Experimentally, Sc2O3 (Ia-3) has a formation enthalpy of -1908 kJ/mol. Calculations on cubic Sc2O3 with LDA yield a ΔH_f of -3.93 eV atom⁻¹.
With PBEsol, we obtain for a neutral Cr monovacancy in TaCrCa2O6 (C2/m, no. 12) (40-atom host supercell) (remark: not the ground state) a M_tot per cell of 6 Bohr magnetons and a maximum site-projected spin moment of 1.798 Bohr magnetons.
With r2SCAN, we obtain for Ca2ZrF8 (I-42m) an elastic stiffness constant C11 of 114 GPa, an elastic stiffness constant C12 of 78.5 GPa, an elastic stiffness constant C13 of 69.3 GPa, an elastic stiffness constant C33 of 169 GPa, an elastic stiffness constant C44 of 26.2 GPa and an elastic stiffness constant C66 of 52.7 GPa.
With a dielectric-dependent hybrid+SOC, we obtain for PbZr0.5Ti0.5O3/K0.5Ag0.5NbO3 (substrate: PbSnO3(001)) a VBO (PbZr0.5Ti0.5O3 relative to K0.5Ag0.5NbO3) of 0.487 eV, a calculated energy gap of PbZr0.5Ti0.5O3 of 3.163 eV and a calculated energy gap of K0.5Ag0.5NbO3 of 2.658 eV.
Calculations on Tb2Cu(SO4)2(TeO3)2 (P-1) with r2SCAN+U yield a copper electric field gradient (V_zz) of -18.5 ×10²¹ V/m², a η_Q(Cu) of 0.39, an abs(C_Q) for Cu of 98.4 MHz, a highest NQR transition frequency for Cu of 50.4 MHz, a tellurium electric field gradient (V_zz) of -49.3 ×10²¹ V/m² and a η_Q(Te) of 0.19.
Calculations on AlInZr6 (Pm-3, no. 200) with PBEsol yield a V/N of 21.1 Å³/atom.
Calculations on Y2LiCsTe4 (Cmcm, no. 63) with r2SCAN+rVV10 yield a calculated lowest direct energy gap with spin–orbit effects of 1.43 eV.
With r2SCAN+rVV10, we obtain for SnVAs2 (P2_1/m, no. 11) a maximum on-site magnetic moment of 1.81 Bohr magnetons, a J_s of 0.00 T, a spin polarization ratio at the Fermi energy (absolute value) of 0.00 % and an energy change from FM to the most stable non-FM ordering of -89 meV per magnetic atom.
Calculations on Zn4IrGd (F-43m, no. 216) with r2SCAN yield an electron DOS effective mass of 2.4 m0, an effective DOS N_c (T = 300 K) of 9.2e+19 cm^-3, an E(next same-spin CB) − E(lowest CB) of 0.32 eV, a hole effective mass of 0.19 m0, a m_dh* of 0.67 m0 and a N_V (300 K) of 1.4e+19 cm^-3.
In experiments on unstrained NbKO3 (Amm2), the electronic permittivity is 4.69 and the refractive index is 2.33 (at 633 nm). In experiments on unstrained NbKO3 (orthorhombic, Amm2), the size of the birefringence is 0.1789 (single crystal, at 532 nm). With r2SCAN, we obtain for tetragonal NbKO3 (+2% strain along [001], no Poisson relaxation) a min. optical phonon freq. at Γ (imag. as negative) of -101.0 cm-1, a mean electronic dielectric constant ε_∞ of 4.910, a long-wavelength index of refraction (isotropic average) of 2.216 and an optical anisotropy Δn (n_e − n_o) of -0.261.
With r2SCAN, we obtain for Ba2Pd4GaAs3 (P-4m2) an absorptive part of the interband relative permittivity at 3 eV of 5.9 and an absorptive part of the interband relative permittivity at 5 eV of 6.5.
Calculations on In2CuAgS4 (I-4, no. 82) with r2SCAN yield a sulfur electric field gradient (V_zz) of -6.95 ×10²¹ V/m², a η_Q(S) of 0.69, an abs(C_Q) for S of 11.7 MHz and a highest NQR transition frequency for S of 6.28 MHz.
Calculations on Cu2Ni2Co (P-3m1, no. 164) with PBEsol yield a D(E) averaged from about 0.2 eV below to about 0.2 eV above E_F of 0.960 states/eV per atom, a spin polarisation near the Fermi level of -63.19 % and a maximum site-projected spin moment of 1.680 Bohr magnetons.
With HSE06, we obtain for the (001) face of NiBa2F6 (I4/mmm, no. 139) (top layer half a layer of Ba, then 2 F, from the bulk band edges) a surface electron affinity χ of -1.74 eV.
With r2SCAN+rVV10, we obtain for NaFr5Br6 (C2/m, no. 12) a V/N of 45.1 Å³/atom.
With r2SCAN+rVV10, we obtain for Rb2CmBr6 (P-3m1, no. 164) a calculated E_gap with SO coupling of 0.00 eV.